Calculated properties

Task: estimate the r2SCAN result for K3WN3 [C2/m].
Answer: net magnetic moment 0.00 μB per formula unit

Task: estimate the MS0 result for Mn2Zn5Ga [Pbam] (remark: other calculations of this phase find no net moment).
Answer: net magnetic moment 6.21 μB per formula unit

Q: What does r2SCAN give for Rb13S2 [R-3]?
A: The net magnetic moment is 0.00 μB per formula unit.

Q: What does LDA give for Ni5Cu [P4/mmm]?
A: The net magnetic moment is 2.67 μB per formula unit.

Q: What does r2SCAN give for BaBi [P63/mmc]?
A: The net magnetic moment is 0.00 μB per formula unit.

Task: estimate the r2SCANh result for LiGa2PS2 [Cmc2_1].
Answer: net magnetic moment 0.00 μB per formula unit

Q: What does r2SCAN give for Sc3CrO6 [R-3] (remark: the magnetic order is undecided)?
A: The net magnetic moment is 3.0 μB per formula unit.

Q: What does PBE give for neodymium antimonide [I4/mmm]?
A: The net magnetic moment is 0.00 μB per formula unit.

Task: estimate the PBEsol result for Sc3Sb2Se [Immm].
Answer: net magnetic moment 0.00 μB per formula unit

Task: estimate the PBE result for Y2Hf2Zr3O13 [P1].
Answer: net magnetic moment 0.00 μB per formula unit

Task: estimate the PBEsol result for Sr3CuFe2O6 [P4/mmm] (remark: another spin order may be lower).
Answer: net magnetic moment 6.34 μB per formula unit

Task: estimate the r2SCAN result for Ra2LuPaO6 [C2/m].
Answer: net magnetic moment 0.00 μB per formula unit

Task: estimate the r2SCAN result for YMoAlC [P-1].
Answer: net magnetic moment 0.00 μB per formula unit

Task: estimate the r2SCAN+U result for Cr2O3F [Pmc2_1].
Answer: net magnetic moment 5.00 μB per formula unit

Task: estimate the r2SCAN+rVV10 result for RbBiCuCl6 [C2].
Answer: net magnetic moment 1.00 μB per formula unit

Q: What does r2SCAN+rVV10 give for Cu2GaAlTe4 [I-4]?
A: The net magnetic moment is 0.00 μB per formula unit.